DFT results

When LaRhF$_{6}$ (space group Fm-3m) is calculated with r²SCAN, the splitting of the top two valence bands is 0.00 eV.

We ran r²SCAN on Sr$_{2}$Ga$_{2}$SiO$_{7}$ (space group P2$_{1}$) and found that its splitting of the top two valence bands is 0.00 eV.

When NaSn$_{2}$SbBr$_{8}$ (space group P2/m) is calculated with r2SCAN+rVV10, the splitting of the top two valence bands is 0.79 eV.

When LaGaSe$_{2}$ (space group P2$_{1}$/m) is calculated with r2SCAN+rVV10, the splitting of the top two valence bands is 0.33 eV.

When Tl2ThI2Br4 (space group C2/m) is calculated with r2SCAN+rVV10, the splitting of the top two valence bands is 0.03 eV.